Simulation summary

WB6O12 (space group R-3) by a learned potential, harmonic, on a structure that the potential relaxed and DFT didn't → lowest Γ-point optical phonon frequency from a machine-learned potential (negative if imaginary) 91 1/cm, MLIP highest zone-center phonon frequency without the non-analytical correction 1469 1/cm, MLIP-predicted frequency of the softest cell-doubling mode (negative for an unstable mode) 50 1/cm, largest imaginary phonon frequency from a machine-learning potential (given as negative, 0 if none) 0 1/cm, maximum phonon frequency (machine-learning potential) 1585 1/cm, average vibrational frequency calculated with a machine-learned force field 645 1/cm
InPRh<sub>2</sub> (space group Pmmn, No. 59) by a learned potential, harmonic, on a structure that the potential relaxed and DFT didn't → lowest Γ-point optical phonon frequency from a machine-learned potential (negative if imaginary) 82 1/cm, MLIP highest zone-center phonon frequency without the non-analytical correction 422 1/cm, MLIP-predicted frequency of the softest cell-doubling mode (negative for an unstable mode) 32 1/cm, largest imaginary phonon frequency from a machine-learning potential (given as negative, 0 if none) 0 1/cm, maximum phonon frequency (machine-learning potential) 456 1/cm, average vibrational frequency calculated with a machine-learned force field 194 1/cm
F<sub>6</sub>GeTi (space group Cc, No. 9) by a learned potential, harmonic, on a structure that the potential relaxed and DFT didn't → lowest Γ-point optical phonon frequency from a machine-learned potential (negative if imaginary) 22 1/cm, MLIP highest zone-center phonon frequency without the non-analytical correction 774 1/cm, MLIP-predicted frequency of the softest cell-doubling mode (negative for an unstable mode) 32 1/cm, largest imaginary phonon frequency from a machine-learning potential (given as negative, 0 if none) 0 1/cm, maximum phonon frequency (machine-learning potential) 786 1/cm, average vibrational frequency calculated with a machine-learned force field 288 1/cm
ordered Sn<sub>0.5</sub>Si<sub>0.5</sub>O<sub>2</sub> (space group P-1, No. 2) by a learned potential, harmonic, on a structure that the potential relaxed and DFT didn't → lowest Γ-point optical phonon frequency from a machine-learned potential (negative if imaginary) 86 1/cm, MLIP highest zone-center phonon frequency without the non-analytical correction 1168 1/cm, MLIP-predicted frequency of the softest cell-doubling mode (negative for an unstable mode) 31 1/cm, largest imaginary phonon frequency from a machine-learning potential (given as negative, 0 if none) 0 1/cm, maximum phonon frequency (machine-learning potential) 1202 1/cm, average vibrational frequency calculated with a machine-learned force field 488 1/cm
NaPd3Au2Hg3 (space group P-3m1), element: Na by a learned potential, harmonic, on a structure that the potential relaxed and DFT didn't → lowest Γ-point optical phonon frequency from a machine-learned potential (negative if imaginary) 28 1/cm, MLIP highest zone-center phonon frequency without the non-analytical correction 253 1/cm, MLIP-predicted frequency of the softest cell-doubling mode (negative for an unstable mode) -1 1/cm, maximum phonon frequency (machine-learning potential) 253 1/cm
CuGa<sub>4</sub> (space group I4/mmm, No. 139) by a learned potential, harmonic, on a structure that the potential relaxed and DFT didn't → lowest Γ-point optical phonon frequency from a machine-learned potential (negative if imaginary) 27 1/cm, MLIP highest zone-center phonon frequency without the non-analytical correction 252 1/cm, MLIP-predicted frequency of the softest cell-doubling mode (negative for an unstable mode) 23 1/cm, largest imaginary phonon frequency from a machine-learning potential (given as negative, 0 if none) 0 1/cm, maximum phonon frequency (machine-learning potential) 252 1/cm, average vibrational frequency calculated with a machine-learned force field 126 1/cm
CoGa<sub>2</sub>Te<sub>6</sub>V (space group R-3m, No. 166) by PET-OMat, harmonic, on a structure that the potential relaxed and DFT didn't → lowest Γ-point optical phonon frequency from a machine-learned potential (negative if imaginary) 3 1/cm, MLIP highest zone-center phonon frequency without the non-analytical correction 239 1/cm, MLIP-predicted frequency of the softest cell-doubling mode (negative for an unstable mode) 2 1/cm, largest imaginary phonon frequency from a machine-learning potential (given as negative, 0 if none) 0 1/cm, maximum phonon frequency (machine-learning potential) 239 1/cm, average vibrational frequency calculated with a machine-learned force field 124 1/cm